| Formula | Space group | System | Method | Remark | Result |
|---|---|---|---|---|---|
| chalcopyrite NaPN2 | I-42d | holes | HSE06 + SOC | - | Seebeck coefficient at 300 K (doping 1e+18 per cm³) 776 μV/K; Seebeck coefficient at 300 K (doping 1e+19 per cm³) 577 μV/K; Seebeck coefficient at 300 K (doping 1e+20 per cm³) 381 μV/K; Seebeck coefficient at 300 K (doping 1e+21 per cm³) 194 μV/K |
| elpasolite Cs₂NaSmCl₆ | - | n-type carriers | r²SCAN + SOC | - | Seebeck coefficient at 300 K (doping 1e+18 per cm³) -627 μV/K; Seebeck coefficient at 300 K (doping 1e+19 per cm³) -429 μV/K; Seebeck coefficient at 300 K (doping 1e+20 per cm³) -240 μV/K; Seebeck coefficient at 300 K (doping 1e+21 per cm³) -96 μV/K |
| LaRhC₂ | P4₁, no. 76 | n-type carriers | r²SCAN + SOC | The undoped crystal's own electrons and holes change the coefficient by 10 μV/K or more up to 10²⁰ per cm³ at 300 K, up to 10²¹ at 600 K and up to 10²¹ at 900 K, and the second set's often at heavier doping and lower temperature too. Those values, of which some even have their sign reversed, hang on the gap, and on giving electrons and holes the same relaxation time. r2SCAN can close a real gap. HSE06 gives these bands a gap of 0.19 eV | Seebeck coefficient at 300 K (doping 1e+18 per cm³) 33 μV/K; Seebeck coefficient at 300 K (doping 1e+19 per cm³) 20 μV/K; Seebeck coefficient at 300 K (doping 1e+20 per cm³) -79 μV/K; Seebeck coefficient at 300 K (doping 1e+21 per cm³) -75 μV/K |
| CaSc₂Se₄ | P2/m, no. 10 | n-type carriers | r²SCAN + SOC | The undoped crystal's own electrons and holes change the coefficient by 10 μV/K or more up to 10¹⁸ per cm³ at 900 K, and the second set's often at heavier doping and lower temperature too. Those values hang on the gap, and on giving electrons and holes the same relaxation time. r2SCAN usually makes a gap too narrow. HSE06 gives these bands a gap of 1.42 eV | Seebeck coefficient at 300 K (doping 1e+18 per cm³) -468 μV/K; Seebeck coefficient at 300 K (doping 1e+19 per cm³) -275 μV/K; Seebeck coefficient at 300 K (doping 1e+20 per cm³) -117 μV/K; Seebeck coefficient at 300 K (doping 1e+21 per cm³) -39 μV/K |
| Zn₅Se₄S | R3m, no. 160 | n-type carriers | r²SCAN + SOC | - | Seebeck coefficient at 300 K (doping 1e+18 per cm³) -248 μV/K; Seebeck coefficient at 300 K (doping 1e+19 per cm³) -90 μV/K; Seebeck coefficient at 300 K (doping 1e+20 per cm³) -24 μV/K |
| ZnBeSe₂ | Pna2₁, no. 33 | holes in the valence band | HSE06 + SOC | - | Seebeck coefficient at 300 K (doping 1e+18 per cm³) 442 μV/K; Seebeck coefficient at 300 K (doping 1e+19 per cm³) 255 μV/K; Seebeck coefficient at 300 K (doping 1e+20 per cm³) 121 μV/K; Seebeck coefficient at 300 K (doping 1e+21 per cm³) 36 μV/K |
| emplectite (BiCuS₂) | - | holes in the valence band | r²SCAN + SOC | The undoped crystal's own electrons and holes change the coefficient by 10 μV/K or more up to 10¹⁹ per cm³ at 600 K and up to 10²⁰ at 900 K, and the second set's often at heavier doping and lower temperature too. Those values, of which some even have their sign reversed, hang on the gap, and on giving electrons and holes the same relaxation time. r2SCAN usually makes a gap too narrow | Seebeck coefficient at 300 K (doping 1e+18 per cm³) 643 μV/K; Seebeck coefficient at 300 K (doping 1e+19 per cm³) 445 μV/K; Seebeck coefficient at 300 K (doping 1e+20 per cm³) 250 μV/K; Seebeck coefficient at 300 K (doping 1e+21 per cm³) 95 μV/K |
| BaSrMgWO₆ | F4̄3m, no. 216 | holes in the valence band | r²SCAN + SOC | - | Seebeck coefficient at 300 K (doping 1e+18 per cm³) 740 μV/K; Seebeck coefficient at 300 K (doping 1e+19 per cm³) 542 μV/K; Seebeck coefficient at 300 K (doping 1e+20 per cm³) 346 μV/K; Seebeck coefficient at 300 K (doping 1e+21 per cm³) 163 μV/K |
| Cs₃ZnH₅ | I4/mcm, no. 140 | holes in the valence band | r²SCAN + SOC | - | Seebeck coefficient at 300 K (doping 1e+18 per cm³) 465 μV/K; Seebeck coefficient at 300 K (doping 1e+19 per cm³) 271 μV/K; Seebeck coefficient at 300 K (doping 1e+20 per cm³) 105 μV/K; Seebeck coefficient at 300 K (doping 1e+21 per cm³) 31 μV/K |
| BaSi₄O₉ | P6̄c2, no. 188 | n-type carriers | HSE06 + SOC | - | Seebeck coefficient at 300 K (doping 1e+18 per cm³) -430 μV/K; Seebeck coefficient at 300 K (doping 1e+19 per cm³) -238 μV/K; Seebeck coefficient at 300 K (doping 1e+20 per cm³) -84 μV/K; Seebeck coefficient at 300 K (doping 1e+21 per cm³) -30 μV/K |
| Rb₃TiF₇ | P4/mbm, no. 127 | n-type carriers | r²SCAN + SOC | The electrons are so heavy that they may hop rather than move in bands, which the calculation assumes | Seebeck coefficient at 300 K (doping 1e+18 per cm³) -856 μV/K; Seebeck coefficient at 300 K (doping 1e+19 per cm³) -658 μV/K; Seebeck coefficient at 300 K (doping 1e+20 per cm³) -459 μV/K; Seebeck coefficient at 300 K (doping 1e+21 per cm³) -260 μV/K |
| Ag3(NO3)2(N3) | Cmc21 | holes | r²SCAN + SOC | - | Seebeck coefficient at 300 K (doping 1e+18 per cm³) 696 μV/K; Seebeck coefficient at 300 K (doping 1e+19 per cm³) 498 μV/K; Seebeck coefficient at 300 K (doping 1e+20 per cm³) 303 μV/K; Seebeck coefficient at 300 K (doping 1e+21 per cm³) 122 μV/K |
| BaSr₅O₆ | C2/m, no. 12 | holes in the valence band | r²SCAN + SOC | - | Seebeck coefficient at 300 K (doping 1e+18 per cm³) 708 μV/K; Seebeck coefficient at 300 K (doping 1e+19 per cm³) 510 μV/K; Seebeck coefficient at 300 K (doping 1e+20 per cm³) 313 μV/K; Seebeck coefficient at 300 K (doping 1e+21 per cm³) 133 μV/K |
| orthorhombic barium metaniobate | C222₁, no. 20 | holes in the valence band | HSE06 + SOC | The holes are so heavy that they may hop rather than move in bands, which the calculation assumes | Seebeck coefficient at 300 K (doping 1e+18 per cm³) 711 μV/K; Seebeck coefficient at 300 K (doping 1e+19 per cm³) 513 μV/K; Seebeck coefficient at 300 K (doping 1e+20 per cm³) 316 μV/K; Seebeck coefficient at 300 K (doping 1e+21 per cm³) 131 μV/K |
| Cs₃BAs₂ | C2/c, no. 15 | holes in the valence band | r²SCAN + SOC | - | Seebeck coefficient at 300 K (doping 1e+18 per cm³) 692 μV/K; Seebeck coefficient at 300 K (doping 1e+19 per cm³) 494 μV/K; Seebeck coefficient at 300 K (doping 1e+20 per cm³) 298 μV/K; Seebeck coefficient at 300 K (doping 1e+21 per cm³) 109 μV/K |
| samarium tantalate | P2/c, no. 13 | holes in the valence band | HSE06 | - | Seebeck coefficient at 300 K (doping 1e+18 per cm³) 592 μV/K; Seebeck coefficient at 300 K (doping 1e+19 per cm³) 395 μV/K; Seebeck coefficient at 300 K (doping 1e+20 per cm³) 208 μV/K; Seebeck coefficient at 300 K (doping 1e+21 per cm³) 76 μV/K |
| lanthanum zirconate | C2/m, no. 12 | holes in the valence band | HSE06 + SOC | - | Seebeck coefficient at 300 K (doping 1e+18 per cm³) 689 μV/K; Seebeck coefficient at 300 K (doping 1e+19 per cm³) 491 μV/K; Seebeck coefficient at 300 K (doping 1e+20 per cm³) 299 μV/K; Seebeck coefficient at 300 K (doping 1e+21 per cm³) 131 μV/K |
| Sr₄Bi₂O | I4mm, no. 107 | holes in the valence band | r²SCAN + SOC | The undoped crystal's own electrons and holes change the coefficient by 10 μV/K or more up to 10¹⁸ per cm³ at 900 K, and the second set's often at heavier doping and lower temperature too. Those values hang on the gap, and on giving electrons and holes the same relaxation time. r2SCAN usually makes a gap too narrow. HSE06 gives these bands a gap of 0.88 eV | Seebeck coefficient at 300 K (doping 1e+18 per cm³) 374 μV/K; Seebeck coefficient at 300 K (doping 1e+19 per cm³) 198 μV/K; Seebeck coefficient at 300 K (doping 1e+20 per cm³) 84 μV/K; Seebeck coefficient at 300 K (doping 1e+21 per cm³) 15 μV/K |
| BaBi₂Se₄ | Cmcm, no. 63 | holes in the valence band | HSE06 + SOC | - | Seebeck coefficient at 300 K (doping 1e+18 per cm³) 513 μV/K; Seebeck coefficient at 300 K (doping 1e+19 per cm³) 330 μV/K; Seebeck coefficient at 300 K (doping 1e+20 per cm³) 189 μV/K; Seebeck coefficient at 300 K (doping 1e+21 per cm³) 60 μV/K |
| D023 Pd₃Tl | - | holes in the valence band | r²SCAN + SOC | The undoped crystal's own electrons and holes change the coefficient by 10 μV/K or more up to 10²¹ per cm³ at 300 K, up to 10²¹ at 600 K and up to 10²¹ at 900 K, and the second set's often at heavier doping and lower temperature too. Those values, of which some even have their sign reversed, hang on the overlap, and on giving electrons and holes the same relaxation time | Seebeck coefficient at 300 K (doping 1e+18 per cm³) 6 μV/K; Seebeck coefficient at 300 K (doping 1e+19 per cm³) 6 μV/K; Seebeck coefficient at 300 K (doping 1e+20 per cm³) 5 μV/K; Seebeck coefficient at 300 K (doping 1e+21 per cm³) -2 μV/K |
| SrAl₂GeO₆ | C2/c, no. 15 | n-type carriers | HSE06 + SOC | - | Seebeck coefficient at 300 K (doping 1e+18 per cm³) -387 μV/K; Seebeck coefficient at 300 K (doping 1e+19 per cm³) -198 μV/K; Seebeck coefficient at 300 K (doping 1e+20 per cm³) -60 μV/K |
| SrSnS₂ | P2₁/c, no. 14 | holes in the valence band | r²SCAN + SOC | - | Seebeck coefficient at 300 K (doping 1e+18 per cm³) 406 μV/K; Seebeck coefficient at 300 K (doping 1e+19 per cm³) 217 μV/K; Seebeck coefficient at 300 K (doping 1e+20 per cm³) 75 μV/K; Seebeck coefficient at 300 K (doping 1e+21 per cm³) 39 μV/K |
| Sr₃Si₂B₆O₁₆ | P1̄, no. 2 | holes in the valence band | r²SCAN + SOC | The holes are so heavy that they may hop rather than move in bands, which the calculation assumes | Seebeck coefficient at 300 K (doping 1e+18 per cm³) 762 μV/K; Seebeck coefficient at 300 K (doping 1e+19 per cm³) 564 μV/K; Seebeck coefficient at 300 K (doping 1e+20 per cm³) 366 μV/K; Seebeck coefficient at 300 K (doping 1e+21 per cm³) 174 μV/K |
| ZnAs2 | P21/c | electrons | r²SCAN + SOC | The undoped crystal's own electrons and holes change the coefficient by 10 μV/K or more up to 10¹⁸ per cm³ at 600 K and up to 10¹⁹ at 900 K, and the second set's often at heavier doping and lower temperature too. Those values hang on the gap, and on giving electrons and holes the same relaxation time. r2SCAN usually makes a gap too narrow. HSE06 gives these bands a gap of 0.91 eV | Seebeck coefficient at 300 K (doping 1e+18 per cm³) -270 μV/K; Seebeck coefficient at 300 K (doping 1e+19 per cm³) -111 μV/K; Seebeck coefficient at 300 K (doping 1e+20 per cm³) -78 μV/K; Seebeck coefficient at 300 K (doping 1e+21 per cm³) -32 μV/K |
| tungsten diselenide | P6₃mc, no. 186 | holes in the valence band | HSE06 + SOC | - | Seebeck coefficient at 300 K (doping 1e+18 per cm³) 509 μV/K; Seebeck coefficient at 300 K (doping 1e+19 per cm³) 317 μV/K; Seebeck coefficient at 300 K (doping 1e+20 per cm³) 160 μV/K; Seebeck coefficient at 300 K (doping 1e+21 per cm³) 31 μV/K |
| barium aluminum tantalate | Fm3̄m, no. 225 | n-type carriers | r²SCAN + SOC | - | Seebeck coefficient at 300 K (doping 1e+18 per cm³) -590 μV/K; Seebeck coefficient at 300 K (doping 1e+19 per cm³) -393 μV/K; Seebeck coefficient at 300 K (doping 1e+20 per cm³) -209 μV/K; Seebeck coefficient at 300 K (doping 1e+21 per cm³) -87 μV/K |
| RbLaS2 | R-3m | electrons | r²SCAN + SOC | - | Seebeck coefficient at 300 K (doping 1e+18 per cm³) -554 μV/K; Seebeck coefficient at 300 K (doping 1e+19 per cm³) -357 μV/K; Seebeck coefficient at 300 K (doping 1e+20 per cm³) -172 μV/K; Seebeck coefficient at 300 K (doping 1e+21 per cm³) -49 μV/K |
| TeSe₂ | C2, no. 5 | n-type carriers | r²SCAN + SOC | The undoped crystal's own electrons and holes change the coefficient by 10 μV/K or more up to 10¹⁹ per cm³ at 900 K, and the second set's often at heavier doping and lower temperature too. Those values hang on the gap, and on giving electrons and holes the same relaxation time. r2SCAN usually makes a gap too narrow. HSE06 gives these bands a gap of 1.05 eV | Seebeck coefficient at 300 K (doping 1e+18 per cm³) -332 μV/K; Seebeck coefficient at 300 K (doping 1e+19 per cm³) -153 μV/K; Seebeck coefficient at 300 K (doping 1e+20 per cm³) -70 μV/K; Seebeck coefficient at 300 K (doping 1e+21 per cm³) -60 μV/K |
| SrCuScSeS₂ | Cmcm, no. 63 | holes in the valence band | HSE06 + SOC | - | Seebeck coefficient at 300 K (doping 1e+18 per cm³) 462 μV/K; Seebeck coefficient at 300 K (doping 1e+19 per cm³) 270 μV/K; Seebeck coefficient at 300 K (doping 1e+20 per cm³) 121 μV/K; Seebeck coefficient at 300 K (doping 1e+21 per cm³) 52 μV/K |
| dysprosium aluminate perovskite | - | n-type carriers | r²SCAN + SOC | - | Seebeck coefficient at 300 K (doping 1e+18 per cm³) -617 μV/K; Seebeck coefficient at 300 K (doping 1e+19 per cm³) -419 μV/K; Seebeck coefficient at 300 K (doping 1e+20 per cm³) -222 μV/K; Seebeck coefficient at 300 K (doping 1e+21 per cm³) -58 μV/K |
| RbCu₃S₂ | C2/m, no. 12 | n-type carriers | HSE06 + SOC | - | Seebeck coefficient at 300 K (doping 1e+18 per cm³) -335 μV/K; Seebeck coefficient at 300 K (doping 1e+19 per cm³) -154 μV/K; Seebeck coefficient at 300 K (doping 1e+20 per cm³) -44 μV/K |
| KSnAs | P6₃mc, no. 186 | holes in the valence band | r²SCAN + SOC | The undoped crystal's own electrons and holes change the coefficient by 10 μV/K or more up to 10¹⁸ per cm³ at 900 K, and the second set's often at heavier doping and lower temperature too. Those values hang on the gap, and on giving electrons and holes the same relaxation time. r2SCAN usually makes a gap too narrow. HSE06 gives these bands a gap of 0.87 eV | Seebeck coefficient at 300 K (doping 1e+18 per cm³) 438 μV/K; Seebeck coefficient at 300 K (doping 1e+19 per cm³) 247 μV/K; Seebeck coefficient at 300 K (doping 1e+20 per cm³) 95 μV/K; Seebeck coefficient at 300 K (doping 1e+21 per cm³) 21 μV/K |